Calculated properties

La₄AsPTe₂ (Pmm2) by DFT-PBEsol → unit cell volume (8 atoms) 240.8 Å³